Sn4FeAl2O (space group P-3m1, #164); PBEsol+DMFT; γ 26.520 mJ/(mol K²)